Computed values

## 4H-SiC (P6_3mc), W at an interstitial site
r2SCAN with HSE06 band edges results
zero-phonon line for electron capture in charge state +2: 1.77 eV
Franck–Condon shift for electron capture at charge +2: 0.44 eV
⟨ħω⟩ (e⁻ capture, initial q = +2): 70 meV
classical barrier for electron capture by multiphonon emission at a center of charge +2: 1.01 eV
PL band maximum ħω_max for radiative capture of a CBM electron in charge state +2: 1.33 eV
300 K emission peak width (FWHM) for capture of a CBM electron by the +2 charge state: 0.44 eV

## rhombohedral Sb2Te3 (R-3m), interstitial Ti
HSE06 results
no-phonon line energy for hole trapping by the defect in charge state +2: 0.25 eV
reorganization energy for hole capture by the q = +2 defect: 0.26 eV
average phonon energy for hole capture in charge state +2: 13 meV
S (Huang–Rhys, lower bound) for h⁺ capture at q = +2: 21.1
classical NMP hole-capture barrier (initial charge state +2): 0.00 eV

## Be2Ge2As3P (C2), As vacancy, Wyckoff site 2a, x = 0, y = 0.77, z = 0
r2SCAN with HSE06 band edges results
no-phonon line energy for hole trapping by the defect in charge state -1: 0.81 eV
reorganization energy for hole capture by the q = -1 defect: 0.13 eV
average phonon energy for hole capture in charge state -1: 32 meV
S (Huang–Rhys, lower bound) for h⁺ capture at q = -1: 4.2
classical NMP hole-capture barrier (initial charge state -1): 0.86 eV
free-to-bound emission peak (radiative hole capture, initial q = -1): 0.68 eV

## Sr2GeO4 (Fddd), Ge vacancy
r2SCAN with HSE06 band edges results
remark: further charges may be stable
zero-phonon line for electron capture in charge state +1: 2.93 eV
Franck–Condon shift for electron capture at charge +1: 1.35 eV
⟨ħω⟩ (e⁻ capture, initial q = +1): 75 meV
lower bound on the HR factor for electron capture at charge +1: 18.0
classical barrier for electron capture by multiphonon emission at a center of charge +1: 0.47 eV
PL band maximum ħω_max for radiative capture of a CBM electron in charge state +1: 1.58 eV

## AgC6F5 (Cmcm), F-site S, 8g (0.24, 0.4, 0.25)
r2SCAN+rVV10 with HSE06 band edges results
zero-phonon line for electron capture in charge state 0: 2.26 eV
Franck–Condon shift for electron capture at charge 0: 0.42 eV
PL band maximum ħω_max for radiative capture of a CBM electron in charge state 0: 1.83 eV
300 K emission peak width (FWHM) for capture of a CBM electron by the 0 charge state: 0.40 eV

## CuMg2InS4 (I-42m), In-site Eu
r2SCAN with HSE06 band edges results
no-phonon line energy for hole trapping by the defect in charge state -1: 1.58 eV
reorganization energy for hole capture by the q = -1 defect: 0.15 eV
free-to-bound emission peak (radiative hole capture, initial q = -1): 1.43 eV
full width at half maximum of the emission band at 300 K for hole capture at charge -1: 0.21 eV

## ErMoO4F (P2_1/c), H at an interstitial site
r2SCAN with HSE06 band edges results
no-phonon line energy for hole trapping by the defect in charge state 0: 3.81 eV
reorganization energy for hole capture by the q = 0 defect: 1.18 eV
average phonon energy for hole capture in charge state 0: 89 meV
S (Huang–Rhys, lower bound) for h⁺ capture at q = 0: 13.3
classical NMP hole-capture barrier (initial charge state 0): 1.46 eV
free-to-bound emission peak (radiative hole capture, initial q = 0): 2.62 eV

## Cs2CdSn3Se8 (P2_12_12_1), Cd-on-Sn antisite defect, Wyckoff site 4a, x = 0.23, y = 0.43, z = 0.98
r2SCAN+rVV10 with HSE06 band edges results
remark: further charges may be stable
zero-phonon line for electron capture in charge state -1: 0.71 eV
Franck–Condon shift for electron capture at charge -1: 0.60 eV
⟨ħω⟩ (e⁻ capture, initial q = -1): 17 meV
lower bound on the HR factor for electron capture at charge -1: 35.7
classical barrier for electron capture by multiphonon emission at a center of charge -1: 0.01 eV

## Ag2Al2SeS3 (C2), Se on Al's site
r2SCAN with HSE06 band edges results
zero-phonon line for electron capture in charge state 0: 1.52 eV
Franck–Condon shift for electron capture at charge 0: 0.43 eV
⟨ħω⟩ (e⁻ capture, initial q = 0): 28 meV
classical barrier for electron capture by multiphonon emission at a center of charge 0: 0.68 eV
PL band maximum ħω_max for radiative capture of a CBM electron in charge state 0: 1.09 eV
300 K emission peak width (FWHM) for capture of a CBM electron by the 0 charge state: 0.37 eV

## Ca5(BO3)3F (Cm), B vacancy, site 2a at 0.35 0 0.68
r2SCAN with HSE06 band edges results
no-phonon line energy for hole trapping by the defect in charge state -2: 3.82 eV
reorganization energy for hole capture by the q = -2 defect: 2.82 eV
average phonon energy for hole capture in charge state -2: 34 meV
S (Huang–Rhys, lower bound) for h⁺ capture at q = -2: 82.2
classical NMP hole-capture barrier (initial charge state -2): 0.09 eV

## Mg3WN4 (Pmn21), W on Mg's site, site 4b at 0.25 0.33 0.5
r2SCAN with HSE06 band edges results
zero-phonon line for electron capture in charge state +2: 2.62 eV
Franck–Condon shift for electron capture at charge +2: 0.72 eV
⟨ħω⟩ (e⁻ capture, initial q = +2): 55 meV
lower bound on the HR factor for electron capture at charge +2: 13.0
classical barrier for electron capture by multiphonon emission at a center of charge +2: 1.26 eV
PL band maximum ħω_max for radiative capture of a CBM electron in charge state +2: 1.90 eV

## Mg3As2 (Ia-3), Li on Mg's site
r2SCAN with HSE06 band edges results
remark: further charges may be stable
zero-phonon line for electron capture in charge state 0: 1.82 eV

## In6S7 (P2_1/m), S vacancy, site multiplicity 2, Wyckoff letter e, coordinates 0.24 0.25 0.23
r2SCAN with HSE06 band edges results
remark: further charges may be stable
no-phonon line energy for hole trapping by the defect in charge state +1: 0.58 eV
reorganization energy for hole capture by the q = +1 defect: 0.57 eV
average phonon energy for hole capture in charge state +1: 18 meV
S (Huang–Rhys, lower bound) for h⁺ capture at q = +1: 31.6
classical NMP hole-capture barrier (initial charge state +1): 0.00 eV

## Y3ScO6 (R-3), Sc-site Zr, Wyckoff site 3b, x = 0, y = 0, z = 0.5
HSE06 results
no-phonon line energy for hole trapping by the defect in charge state 0: 5.33 eV
reorganization energy for hole capture by the q = 0 defect: 1.39 eV
average phonon energy for hole capture in charge state 0: 54 meV
S (Huang–Rhys, lower bound) for h⁺ capture at q = 0: 25.8
classical NMP hole-capture barrier (initial charge state 0): 2.77 eV
free-to-bound emission peak (radiative hole capture, initial q = 0): 3.93 eV

## Zn2Ti3O8 (P4332), V on Zn's site
r2SCAN with HSE06 band edges results
remark: further charges may be stable
no-phonon line energy for hole trapping by the defect in charge state +2: 2.82 eV
reorganization energy for hole capture by the q = +2 defect: 1.12 eV
average phonon energy for hole capture in charge state +2: 84 meV
S (Huang–Rhys, lower bound) for h⁺ capture at q = +2: 13.4
classical NMP hole-capture barrier (initial charge state +2): 0.65 eV
free-to-bound emission peak (radiative hole capture, initial q = +2): 1.70 eV

## Zn3BeTe4 (P-43m), interstitial Te
r2SCAN+rVV10 with HSE06 band edges results
no-phonon line energy for hole trapping by the defect in charge state -2: 1.87 eV
reorganization energy for hole capture by the q = -2 defect: 0.61 eV
average phonon energy for hole capture in charge state -2: 13 meV
S (Huang–Rhys, lower bound) for h⁺ capture at q = -2: 45.7
classical NMP hole-capture barrier (initial charge state -2): 0.65 eV
free-to-bound emission peak (radiative hole capture, initial q = -2): 1.26 eV

## AgCd2AlO4 (I-42m), Al-site Mg
r2SCAN with HSE06 band edges results
remark: further charges may be stable
zero-phonon line for electron capture in charge state 0: 0.41 eV
Franck–Condon shift for electron capture at charge 0: 0.56 eV
⟨ħω⟩ (e⁻ capture, initial q = 0): 50 meV
lower bound on the HR factor for electron capture at charge 0: 11.3
classical barrier for electron capture by multiphonon emission at a center of charge 0: 0.01 eV

## SrCa3Hf4O12 (Pm), Hf-on-Ca antisite defect, Wyckoff site 1a, x = 0.48, y = 0, z = 0.51
r2SCAN with HSE06 band edges results
remark: further charges may be stable
no-phonon line energy for hole trapping by the defect in charge state +1: 5.37 eV
reorganization energy for hole capture by the q = +1 defect: 1.14 eV
average phonon energy for hole capture in charge state +1: 59 meV
S (Huang–Rhys, lower bound) for h⁺ capture at q = +1: 19.4
classical NMP hole-capture barrier (initial charge state +1): 3.93 eV
free-to-bound emission peak (radiative hole capture, initial q = +1): 4.23 eV

## stetindite (CeSiO4), Ce-site Nb
r2SCAN with HSE06 band edges results
remark: further charges may be stable
no-phonon line energy for hole trapping by the defect in charge state 0: 2.48 eV
reorganization energy for hole capture by the q = 0 defect: 0.51 eV
average phonon energy for hole capture in charge state 0: 75 meV
S (Huang–Rhys, lower bound) for h⁺ capture at q = 0: 6.8
classical NMP hole-capture barrier (initial charge state 0): 1.88 eV
free-to-bound emission peak (radiative hole capture, initial q = 0): 1.96 eV

## Zn2Si2AsP3 (C2), As vacancy
r2SCAN with HSE06 band edges results
zero-phonon line for electron capture in charge state +1: 1.18 eV
Franck–Condon shift for electron capture at charge +1: 0.21 eV
⟨ħω⟩ (e⁻ capture, initial q = +1): 32 meV
lower bound on the HR factor for electron capture at charge +1: 6.7
classical barrier for electron capture by multiphonon emission at a center of charge +1: 1.12 eV
PL band maximum ħω_max for radiative capture of a CBM electron in charge state +1: 0.97 eV

## rutile SnO2 (P4_2/mnm), Sn-site Cr
HSE06 results
remark: further charges may be stable
no-phonon line energy for hole trapping by the defect in charge state -1: 1.66 eV
reorganization energy for hole capture by the q = -1 defect: 0.81 eV
average phonon energy for hole capture in charge state -1: 78 meV
S (Huang–Rhys, lower bound) for h⁺ capture at q = -1: 10.4
classical NMP hole-capture barrier (initial charge state -1): 0.22 eV
free-to-bound emission peak (radiative hole capture, initial q = -1): 0.85 eV

## CsNaTe (P4/nmm), Na-site Fe
r2SCAN+rVV10 with HSE06 band edges results
no-phonon line energy for hole trapping by the defect in charge state 0: 1.92 eV
reorganization energy for hole capture by the q = 0 defect: 0.34 eV
average phonon energy for hole capture in charge state 0: 15 meV
S (Huang–Rhys, lower bound) for h⁺ capture at q = 0: 22.3
classical NMP hole-capture barrier (initial charge state 0): 1.86 eV
free-to-bound emission peak (radiative hole capture, initial q = 0): 1.58 eV

## B1 RbH, H self-interstitial
r2SCAN+rVV10 with HSE06 band edges results
no-phonon line energy for hole trapping by the defect in charge state -1: 2.54 eV
reorganization energy for hole capture by the q = -1 defect: 1.68 eV
free-to-bound emission peak (radiative hole capture, initial q = -1): 0.85 eV
full width at half maximum of the emission band at 300 K for hole capture at charge -1: 0.75 eV

## zinc-blende InP (F-43m), In-site Ni
r2SCAN+rVV10 with HSE06 band edges results
zero-phonon line for electron capture in charge state 0: 0.86 eV
Franck–Condon shift for electron capture at charge 0: 0.20 eV
⟨ħω⟩ (e⁻ capture, initial q = 0): 26 meV
lower bound on the HR factor for electron capture at charge 0: 7.7
classical barrier for electron capture by multiphonon emission at a center of charge 0: 0.54 eV
PL band maximum ħω_max for radiative capture of a CBM electron in charge state 0: 0.66 eV

## InAsS4 (I-4), As-site Si
r2SCAN+rVV10 with HSE06 band edges results
zero-phonon line for electron capture in charge state 0: 2.05 eV
Franck–Condon shift for electron capture at charge 0: 0.72 eV
⟨ħω⟩ (e⁻ capture, initial q = 0): 30 meV
lower bound on the HR factor for electron capture at charge 0: 24.0
classical barrier for electron capture by multiphonon emission at a center of charge 0: 0.61 eV
PL band maximum ħω_max for radiative capture of a CBM electron in charge state 0: 1.32 eV

## Y2Mo3O12 (P-42_1m), O-site F, Wyckoff position 8f (0.04, 0.81, 0.1)
r2SCAN with HSE06 band edges results
no-phonon line energy for hole trapping by the defect in charge state 0: 4.20 eV
reorganization energy for hole capture by the q = 0 defect: 1.13 eV
average phonon energy for hole capture in charge state 0: 86 meV
S (Huang–Rhys, lower bound) for h⁺ capture at q = 0: 13.2
classical NMP hole-capture barrier (initial charge state 0): 2.08 eV
free-to-bound emission peak (radiative hole capture, initial q = 0): 3.07 eV

## Mg2Zn3SeS4 (I-4m2), Zn-site Li, site multiplicity 4, Wyckoff letter e, coordinates 0 0 0.41
r2SCAN with HSE06 band edges results
zero-phonon line for electron capture in charge state 0: 2.94 eV
Franck–Condon shift for electron capture at charge 0: 0.52 eV
⟨ħω⟩ (e⁻ capture, initial q = 0): 30 meV
lower bound on the HR factor for electron capture at charge 0: 17.3
classical barrier for electron capture by multiphonon emission at a center of charge 0: 2.81 eV
PL band maximum ħω_max for radiative capture of a CBM electron in charge state 0: 2.42 eV

## rhombohedral InSe, Se-site F, Wyckoff site 3a, x = 0, y = 0, z = 0.28
DD-RSH-CAM results
no-phonon line energy for hole trapping by the defect in charge state 0: 1.05 eV
reorganization energy for hole capture by the q = 0 defect: 0.67 eV
average phonon energy for hole capture in charge state 0: 16 meV
S (Huang–Rhys, lower bound) for h⁺ capture at q = 0: 41.8
classical NMP hole-capture barrier (initial charge state 0): 0.05 eV

## Al2Se3 (Cc), As on Se's site, site 4a at 0.16 0.08 0.38
r2SCAN+rVV10 with HSE06 band edges results
zero-phonon line for electron capture in charge state 0: 2.00 eV
Franck–Condon shift for electron capture at charge 0: 0.61 eV
⟨ħω⟩ (e⁻ capture, initial q = 0): 30 meV
lower bound on the HR factor for electron capture at charge 0: 20.4
classical barrier for electron capture by multiphonon emission at a center of charge 0: 0.79 eV
PL band maximum ħω_max for radiative capture of a CBM electron in charge state 0: 1.39 eV

## Nb2P4O15 (P2_1), O-site Cl, Wyckoff site 2a, x = 0.16, y = 0.21, z = 0.32
r2SCAN with HSE06 band edges results
remark: further charges may be stable
no-phonon line energy for hole trapping by the defect in charge state 0: 3.88 eV
reorganization energy for hole capture by the q = 0 defect: 0.90 eV
average phonon energy for hole capture in charge state 0: 105 meV
S (Huang–Rhys, lower bound) for h⁺ capture at q = 0: 8.6
free-to-bound emission peak (radiative hole capture, initial q = 0): 2.98 eV

## bodieite (Bi2(SO4)(TeO3)2), O-site N, Wyckoff position 8f (0.2, 0.39, 0.01)
r2SCAN with HSE06 band edges results
remark: further charges may be stable
zero-phonon line for electron capture in charge state +3: 3.14 eV
Franck–Condon shift for electron capture at charge +3: 1.44 eV
⟨ħω⟩ (e⁻ capture, initial q = +3): 85 meV
classical barrier for electron capture by multiphonon emission at a center of charge +3: 0.50 eV
PL band maximum ħω_max for radiative capture of a CBM electron in charge state +3: 1.70 eV
300 K emission peak width (FWHM) for capture of a CBM electron by the +3 charge state: 0.85 eV

## CuAlTe2 (I-42d), Cu self-interstitial
r2SCAN+rVV10 with HSE06 band edges results
no-phonon line energy for hole trapping by the defect in charge state 0: 1.34 eV
reorganization energy for hole capture by the q = 0 defect: 0.34 eV
average phonon energy for hole capture in charge state 0: 22 meV
S (Huang–Rhys, lower bound) for h⁺ capture at q = 0: 15.5
classical NMP hole-capture barrier (initial charge state 0): 0.72 eV
free-to-bound emission peak (radiative hole capture, initial q = 0): 0.99 eV